Calculated properties

## TaNb2SiC4 in P3m1, neutral Ta vacancy, 32-atom cell
mTASK results
near-Fermi-level density of states (DOS, window half-width ≈ 0.4 eV): 0.334 states/eV per atom

## Ag2ZrF6(101) surface in P42/mnm, terminated by AgF over F, from the bulk band edges
r2SCAN results
VBM depth below vacuum: 6.48 eV

## Au2SnF8 in P-1
r²SCAN with spin–orbit coupling results
remark: The undoped crystal's own electrons and holes change the coefficient by 10 μV/K or more up to 10¹⁸ per cm³ at 900 K, and the second set's often at heavier doping and lower temperature too. Those values hang on the gap, and on giving electrons and holes the same relaxation time. r2SCAN usually makes a gap too narrow. HSE06 gives these bands a gap of 3.03 eV; The holes are so heavy that they may hop rather than move in bands, which the calculation assumes
Seebeck coefficient along the most conductive principal axis at 900 K without doping: -990 μV/K
undoped Seebeck coefficient along the second-best conducting direction at 900 K: -305 μV/K
intrinsic thermopower along the third most conductive direction at 900 K: -66 μV/K

## HfPd14Cu in P4/mmm
r2SCAN results
Hf 5d PDOS per atom integrated over occupied states: 2.6
occupied Hf 5d band centre relative to EF: -3.36 eV
Pd 4d PDOS per atom integrated over occupied states: 9.3
occupied Pd 4d band centre relative to EF: -2.58 eV
Cu 3d PDOS per atom integrated over occupied states: 9.8
occupied Cu 3d band centre relative to EF: -1.97 eV

## NbRuPtPd in Pmmm
HSE06 results
computed band gap: 0.00 eV

## Tl3AgMn2Cl9 in P-3m1
r²SCAN+U+rVV10 results
saturation magnetic polarisation Js: 0.28 T
spin polarisation at the Fermi level: 100 %

## barium oxychloride in P63mc
r²SCAN+rVV10 and r²SCAN results
remark: signs depend on the cell's orientation
piezoelectric constant d15: 3.6 pC/N
piezoelectric constant d31: 4.8 pC/N
piezoelectric constant d33: -14.3 pC/N

## MoAl in P4/nmm
r2SCAN results
enthalpy of formation: -0.25 eV per atom

## SrMg2IrGa in P4/mmm
r2SCAN results
volume scaling exponent of the magnetic moment: -0.12
bulk modulus of elasticity: 62.6 GPa

## In3Se2S in C2/m
HSE06+D3(BJ) results
computed largest gap near EF: 1.836 eV
computed HOMO-LUMO gap: 1.836 eV

## SrCaMgAsP in Cmc21
r²SCAN+rVV10 and r²SCAN results
average LO phonon energy: 31 meV

## TiPdP in Pnma
r2SCAN results
density of states at the Fermi level: 0.46 per eV per atom

## HgBeTe2 in I-42d, missing Te atom
HSE06 results
(2+/0) transition level above the valence band: 0.58 eV
(2+/0) transition level below the conduction band: 1.33 eV
(0/2-) transition level above the valence band: 1.05 eV
(0/2-) transition level below the conduction band: 0.86 eV

## junction between Al0.9375Ga0.0625As0.375Sb0.625 and AlGaSb (Al fraction 0.625), (001) orientation, at the in-plane lattice constant of In0.9375Al0.0625As
HSE06 with spin–orbit coupling results
hole barrier from Al0.9375Ga0.0625As0.375Sb0.625 into Al0.625Ga0.375Sb: -0.350 eV
computed energy gap of Al0.9375Ga0.0625As0.375Sb0.625: 1.372 eV
computed energy gap of Al0.625Ga0.375Sb: 1.238 eV

## m-zirconia, defect pair of a substitutional Sr impurity at the Zr site and a substitutional Ge impurity at the Zr site
HSE06 results
remark: the host may rearrange around Ge_Zr–Sr_Zr(+1); a lower state of Ge_Zr–Sr_Zr(+1) may be missing; the host may rearrange around Sr_Zr(+2)
Eb (energy released on pairing) for Fermi level at the host's own trapped hole's level: 0.77 eV

## Cu(NO3)2 in P21/c
r²SCAN+U+rVV10 results
enthalpy of formation: -0.46 eV per atom
expt.: Cu(NO3)2 (phase not stated): formation enthalpy = -302.9 kJ/mol (298 K)

## Y4AuO7 in C2/m
r2SCAN results
reflectivity at 450 nm: 16 %
reflectivity at 550 nm: 12 %
reflectivity at 633 nm: 10 %
reflectivity at 650 nm: 10 %

## Zr2Co3Ni4 in Fmmm
r2SCAN results
remark: the magnetic order is undecided
magnetic moment per atom: 0.49 μ_B/atom

## Dy2PbN in P63/mmc, (10-10) surface
r2SCAN results
work function φ: 3.15 eV

## ilmenite-type MgGeO3 in R-3
r2SCAN results
average Bader charge of Mg: 1.76 e
average Bader charge of Ge: 2.53 e
average Bader charge of O: -1.43 e

## Ba2ZnWO6 in Fm-3m, (100) surface, ending in ZnWO4 over O, from the bulk band edges
r2SCAN results
VBM depth below vacuum: 7.02 eV

## Fe11Ni9Si12 in Amm2, double counting: fixed, bands: r2scan, kelvin: 600
r²SCAN+DMFT at 600 K with a fixed double counting results
magnetic-ion contribution to the states at the poorer edge of the DMFT gap (0 if there is no gap or a wide band sets it): 0.00 %

## AcBrCl2 in Pm
r²SCAN+rVV10 results
∂Eg/∂p: -11.0 meV/GPa
computed slope of Eg versus the natural logarithm of volume: 0.34 eV
computed slope of the minimum direct gap vs. ln(V/V0): 1.01 eV
bulk modulus of elasticity: 30.6 GPa

## Sr5Ga6O14 in P21/c, substitutional Mg impurity at the Ga site, site 4e at 0.27 0.09 0.75
r²SCAN with HSE06 band edges results
number of unpaired electrons (q = +2): 1
number of unpaired electrons (q = +1): 0.00
number of unpaired electrons (q = 0): 1
number of unpaired electrons (q = -1): 0.00